{"compound": "CaCoOsO6", "space_group": "P312", "method": "r2SCAN+U", "energy above hull [meV/atom]": 30, "density [g/cm³]": 5.92, "formation energy with spin-orbit coupling [eV/atom]": -1.697}
{"compound": "Cs2TlLuF6", "space_group": "Fm-3m", "method": "r2SCAN meta-GGA", "energy above hull [meV/atom]": 8, "cohesive energy [eV/atom]": 4.64, "density [g/cm³]": 5.75, "formation energy with spin-orbit coupling [eV/atom]": -3.312}
{"compound": "K3Ca2OsO6", "space_group": "C2/m", "method": "r2SCAN meta-GGA", "energy above hull [meV/atom]": 0.0, "cohesive energy [eV/atom]": 4.76, "density [g/cm³]": 4.55, "formation energy with spin-orbit coupling [eV/atom]": -2.103}
{"compound": "CdNiF5", "space_group": "C2/c", "method": "r2SCAN+U", "energy above hull [meV/atom]": 13, "density [g/cm³]": 4.76}
{"compound": "Cs2TlMoF6", "space_group": "Fm-3m", "method": "r2SCAN+U", "energy above hull [meV/atom]": 0.0, "density [g/cm³]": 5.40, "formation energy with spin-orbit coupling [eV/atom]": -2.759, "experiment": "density 5.32 g/cm³ (elpasolite, powder)"}
{"compound": "BaRh2Si9", "space_group": "C2/c", "method": "r2SCAN meta-GGA", "energy above hull [meV/atom]": 11, "cohesive energy [eV/atom]": 4.97, "density [g/cm³]": 4.75}
{"compound": "CuRuTaO6", "space_group": "Pc", "method": "r2SCAN+U", "energy above hull [meV/atom]": 33, "density [g/cm³]": 7.39, "formation energy with spin-orbit coupling [eV/atom]": -1.835}
{"compound": "C18H10Cl4N2", "space_group": "P-1", "method": "r2SCAN+rVV10", "energy above hull [meV/atom]": 303, "cohesive energy [eV/atom]": 5.23, "density [g/cm³]": 1.68}
{"compound": "LiMg(NH3)2(BH4)3", "space_group": "P6_3/m", "method": "r2SCAN meta-GGA", "energy above hull [meV/atom]": 0.0, "cohesive energy [eV/atom]": 3.29, "density [g/cm³]": 0.89}
{"compound": "LiPdIO6", "space_group": "P-31c", "method": "r2SCAN meta-GGA", "energy above hull [meV/atom]": 13, "cohesive energy [eV/atom]": 3.36, "density [g/cm³]": 5.34, "formation energy with spin-orbit coupling [eV/atom]": -0.688}
{"compound": "LiMn2(P2O7)2", "space_group": "P1", "method": "r2SCAN+U", "energy above hull [meV/atom]": 78, "density [g/cm³]": 3.10}
{"compound": "CaGa2SiO6", "space_group": "C2/c", "method": "r2SCAN meta-GGA", "energy above hull [meV/atom]": 73, "cohesive energy [eV/atom]": 5.57, "density [g/cm³]": 3.99}
{"compound": "RbAgMoO4", "space_group": "P21/m", "method": "r2SCAN meta-GGA", "energy above hull [meV/atom]": 33, "cohesive energy [eV/atom]": 4.71, "density [g/cm³]": 4.33}
{"compound": "K2MnF5", "space_group": "C2/c", "method": "r2SCAN+U", "energy above hull [meV/atom]": 0.0, "density [g/cm³]": 2.92, "experiment": "K2MnF5 (phase not stated): density 2.985 g/cm³ (298 K)"}
{"compound": "ilesite (MnSO4·4H2O)", "method": "r2SCAN+U+rVV10", "energy above hull [meV/atom]": 1, "density [g/cm³]": 2.33, "experiment": "density 2.26 g/cm³"}
{"compound": "BaZrF6", "space_group": "R-3m", "method": "r2SCAN meta-GGA", "energy above hull [meV/atom]": 45, "cohesive energy [eV/atom]": 5.75, "density [g/cm³]": 4.58}
{"compound": "AgZnAsS3", "space_group": "Cc", "method": "r2SCAN meta-GGA", "energy above hull [meV/atom]": 35, "cohesive energy [eV/atom]": 3.09, "density [g/cm³]": 4.54}
{"compound": "K3SmTb2O6", "space_group": "C2/m", "method": "r2SCAN meta-GGA", "remark": "4f levels left out", "energy above hull [meV/atom]": 2, "density [g/cm³]": 5.71}
{"compound": "RaSb2Cl12", "space_group": "P1", "method": "r2SCAN+rVV10", "energy above hull [meV/atom]": 0.0, "cohesive energy [eV/atom]": 2.87, "density [g/cm³]": 3.50, "formation energy with spin-orbit coupling [eV/atom]": -1.335}
{"compound": "KYTeSe", "space_group": "R3m", "method": "r2SCAN+rVV10", "energy above hull [meV/atom]": 15, "cohesive energy [eV/atom]": 4.47, "density [g/cm³]": 4.39, "formation energy with spin-orbit coupling [eV/atom]": -1.843}
{"compound": "Cu2AlF6", "space_group": "Pnnm", "method": "r2SCAN+U", "energy above hull [meV/atom]": 93, "density [g/cm³]": 4.07}
{"compound": "Mn2Si2O7", "space_group": "Cmcm", "method": "r2SCAN+U", "energy above hull [meV/atom]": 92, "density [g/cm³]": 3.47}
{"compound": "BaHg2F8", "space_group": "C2", "method": "r2SCAN meta-GGA", "energy above hull [meV/atom]": 0.0, "cohesive energy [eV/atom]": 2.99, "density [g/cm³]": 6.80, "formation energy with spin-orbit coupling [eV/atom]": -2.087}
{"compound": "KCrAs2OSe6", "space_group": "C2", "method": "r2SCAN+rVV10", "energy above hull [meV/atom]": 156, "cohesive energy [eV/atom]": 3.29, "density [g/cm³]": 4.15}